Calculated properties

At the r²SCAN level, hexagonal AlGd3S7V (P63, hexagonal) (at 600 kelvin) shows a median free path (heat carriers) of 18 nm, a median speed (heat carriers) of 2.3 km/s and a median lifetime (heat carriers) of 7.1 ps.